When cubic Cs-Au-Hg compound CsAuHg in F-43m, #216 is calculated with GGA-PBE, the density ρ is 6.66 g/cm³, the ΔE vs. competing phases is 54 meV/atom and the cohesion energy is 1.54 eV atom⁻¹.

When Pt2CuSi in P4/mmm is calculated with r²SCAN, the density ρ is 14.58 g/cm³, the cohesion energy is 5.34 eV atom⁻¹ and the N(EF) is 0.308 per eV per atom.

When monoclinic Tl2YBiSe4 (thallium yttrium bismuth selenide) in C2/c, #15 is calculated with r2SCAN+rVV10, the density ρ is 7.30 g/cm³, the ΔE vs. competing phases is 2 meV/atom and the cohesion energy is 3.85 eV atom⁻¹.

When EuPS3 in P21/c is calculated with GGA-PBE, the density ρ is 3.91 g/cm³, the ΔE vs. competing phases is -39 meV/atom and the cohesion energy is 4.02 eV atom⁻¹.

We ran r²SCAN on Rb2HgO2 in I4/mmm and found that its density ρ is 5.50 g/cm³, its ΔE vs. competing phases is -248 meV/atom and its cohesion energy is 2.68 eV atom⁻¹.

When hexagonal Mg2PdB2 (magnesium palladium boride) in P-6m2, #187 is calculated with r²SCAN, the density ρ is 4.77 g/cm³, the ΔE vs. competing phases is 102 meV/atom, the cohesion energy is 4.27 eV atom⁻¹ and the N(EF) is 0.28 per eV per atom.

We ran r²SCAN on rhombohedral Ti-Ni compound TiNi3 in R-3m, #166 and found that its density ρ is 8.16 g/cm³, its cohesion energy is 5.12 eV atom⁻¹ and its N(EF) is 0.21 per eV per atom.

When Ca2GeAsCl5 in P3m1 is calculated with r2SCAN+rVV10, the density ρ is 2.76 g/cm³, the ΔE vs. competing phases is 53 meV/atom and the cohesion energy is 4.00 eV atom⁻¹.

We ran GGA-PBE on monoclinic PbCl4 (lead chloride) in C2/c, #15 and found that its density ρ is 2.65 g/cm³, its ΔE vs. competing phases is 54 meV/atom and its cohesion energy is 2.40 eV atom⁻¹.

We ran r²SCAN on rhombohedral ordered Cs0.5Na1.5Se in R-3m, #166 and found that its density ρ is 3.12 g/cm³, its ΔE vs. competing phases is 75 meV/atom and its cohesion energy is 2.71 eV atom⁻¹.

When orthorhombic Cs2TeSe2 in Imm2, #44 is calculated with r2SCAN+rVV10, the density ρ is 4.94 g/cm³ and the cohesion energy is 2.91 eV atom⁻¹.

When orthorhombic Cs2Hg3Se4 (cesium mercury selenide) in Ibam, #72 is calculated with r2SCAN+rVV10, the density ρ is 6.81 g/cm³ and the cohesion energy is 2.38 eV atom⁻¹. In the lab, Cs2Hg3Se4 (Ibam) shows a density of 6.83 g/cm³ (orthorhombic, X-ray density).

When rhombohedral Ca2BiBr (calcium bismuth bromide) in R-3m, #166 is calculated with r2SCAN+rVV10, the density ρ is 4.76 g/cm³, the ΔE vs. competing phases is 85 meV/atom and the cohesion energy is 3.59 eV atom⁻¹.

When Sr(N3)2 in Fddd is calculated with r2SCAN+rVV10, the density ρ is 2.80 g/cm³, the ΔE vs. competing phases is 53 meV/atom and the cohesion energy is 4.68 eV atom⁻¹. Experiment gives it a density of 2.73 g/cm³.

When hexagonal Sc-Os compound ScOs2 in P6_3/mmc, #194 is calculated with r²SCAN, the density ρ is 14.26 g/cm³, the ΔE vs. competing phases is -190 meV/atom, the cohesion energy is 7.18 eV atom⁻¹ and the N(EF) is 0.88 per eV per atom.

When Y2Co15Ga2 in R-3m is calculated with r²SCAN, the density ρ is 8.15 g/cm³, the ΔE vs. competing phases is 71 meV/atom, the cohesion energy is 4.55 eV atom⁻¹ and the N(EF) is 0.66 per eV per atom.

When cubic Mn-Pt compound MnPt7 in Fm-3m, #225 is calculated with r²SCAN, the density ρ is 19.41 g/cm³, the ΔE vs. competing phases is -2 meV/atom, the cohesion energy is 5.65 eV atom⁻¹ and the N(EF) is 1.15 per eV per atom.

When tetragonal K2AgF6 (potassium silver fluoride) in I4/mmm, #139 is calculated with r²SCAN, the density ρ is 3.52 g/cm³, the ΔE vs. competing phases is 14 meV/atom and the cohesion energy is 3.09 eV atom⁻¹.

We ran r²SCAN on NaCuTe in Pnma and found that its density ρ is 5.43 g/cm³, its ΔE vs. competing phases is 46 meV/atom and its cohesion energy is 2.98 eV atom⁻¹.

When TmMgZn in P-62m is calculated with GGA-PBE, the density ρ is 6.48 g/cm³ and the N(EF) is 0.68 per eV per atom.

We ran r²SCAN on cubic Zr-Mo compound ZrMo3 in Pm-3n, #223 and found that its density ρ is 9.07 g/cm³, its ΔE vs. competing phases is 354 meV/atom, its cohesion energy is 5.39 eV atom⁻¹ and its N(EF) is 1.01 per eV per atom.

We ran r²SCAN on MgZn2-type KPb2 and found that its density ρ is 7.12 g/cm³, its ΔE vs. competing phases is 13 meV/atom, its cohesion energy is 2.43 eV atom⁻¹ and its N(EF) is 0.39 per eV per atom.

We ran r2SCAN+U on cubic V2O5 (vanadium oxide) in I2_13, #199 and found that its density ρ is 1.48 g/cm³ and its ΔE vs. competing phases is 67 meV/atom. Experiment gives V2O5 (Pmmn) a density of 3.36 g/cm³ (293 K).

When hexagonal MoTe (molybdenum telluride) in P6_3/m, #176 is calculated with r2SCAN+rVV10, the density ρ is 6.83 g/cm³, the ΔE vs. competing phases is 14 meV/atom and the cohesion energy is 4.49 eV atom⁻¹.

When tetragonal TlHgF2 (thallium mercury fluoride) in I4/mmm, #139 is calculated with r²SCAN, the density ρ is 9.27 g/cm³, the ΔE vs. competing phases is 15 meV/atom and the cohesion energy is 2.68 eV atom⁻¹.

We ran r2SCAN+rVV10 on hexagonal AcS (actinium sulfide) in P6_3/mmc, #194 and found that its density ρ is 7.48 g/cm³, its ΔE vs. competing phases is 30 meV/atom, its cohesion energy is 5.76 eV atom⁻¹ and its N(EF) is 0.07 per eV per atom.

We ran r2SCAN+rVV10 on trigonal Rb5Ag3Cr4O16 (rubidium silver chromium oxide) in P-3m1, #164 and found that its density ρ is 4.56 g/cm³, its ΔE vs. competing phases is 41 meV/atom and its cohesion energy is 4.43 eV atom⁻¹.

When rhombohedral HgGe (mercury germanide) in R-3m, #166 is calculated with r2SCAN+rVV10, the density ρ is 7.95 g/cm³, the cohesion energy is 2.21 eV atom⁻¹ and the N(EF) is 0.229 per eV per atom.

When trigonal MgIn2Te3I2 in P3m1, #156 is calculated with r2SCAN+rVV10, the density ρ is 5.31 g/cm³, the ΔE vs. competing phases is 26 meV/atom and the cohesion energy is 2.88 eV atom⁻¹.

When monoclinic Li5BiO4 (lithium bismuth oxide) in P2_1/m, #11 is calculated with r²SCAN, the density ρ is 4.84 g/cm³, the ΔE vs. competing phases is 58 meV/atom and the cohesion energy is 3.94 eV atom⁻¹.

When monoclinic RbCuBr2Cl3 in C2/c, #15 is calculated with r2SCAN+rVV10, the density ρ is 3.47 g/cm³, the ΔE vs. competing phases is 69 meV/atom and the cohesion energy is 2.66 eV atom⁻¹.

When monoclinic Pb2TaMoO6 (lead tantalum molybdenum oxide) in C2/m, #12 is calculated with r2SCAN+U, the density ρ is 9.77 g/cm³.